{"compound": "ZnBaTe2O7", "space_group": "Ama2", "system": "v_Zn, Δμ at the growth limit of lowest defect ΔH_f", "method": "r2SCAN with HSE06 band edges", "formation energy in the -2 charge state with the Fermi level at the valence band maximum [eV]": 6.65}
{"compound": "tantalum ruthenium arsenide TaRuAs", "space_group": "F-43m", "system": "N_As, Δμ at the growth limit of lowest defect ΔH_f", "method": "r2SCAN with HSE06 band edges", "remark": "further charges may be stable", "formation energy in the +2 charge state with the Fermi level at the valence band maximum [eV]": 6.00, "formation energy in the +1 charge state with the Fermi level at the valence band maximum [eV]": 6.17, "formation energy in the 0 charge state with the Fermi level at the valence band maximum [eV]": 6.17, "formation energy in the -1 charge state with the Fermi level at the valence band maximum [eV]": 6.91, "formation energy in the -2 charge state with the Fermi level at the valence band maximum [eV]": 7.76, "formation energy in the -3 charge state with the Fermi level at the valence band maximum [eV]": 8.90}
{"compound": "K5AuP2", "space_group": "P63/mmc", "system": "P vacancy, in the growth that favours it most", "method": "r2SCAN+rVV10 with HSE06 band edges", "formation energy in the +2 charge state with the Fermi level at the valence band maximum [eV]": 0.64, "formation energy in the +1 charge state with the Fermi level at the valence band maximum [eV]": 0.27, "formation energy in the 0 charge state with the Fermi level at the valence band maximum [eV]": 1.38, "formation energy in the -1 charge state with the Fermi level at the valence band maximum [eV]": 2.84, "formation energy in the -2 charge state with the Fermi level at the valence band maximum [eV]": 4.59}
{"compound": "Dy3CuGeSe7", "space_group": "P6_3, #173", "system": "Dy antisite on the Cu site, optimal growth conditions for forming the defect", "method": "r2SCAN with HSE06 band edges", "remark": "further charges may be stable", "formation energy in the +2 charge state with the Fermi level at the valence band maximum [eV]": -0.14, "formation energy in the 0 charge state with the Fermi level at the valence band maximum [eV]": 3.55}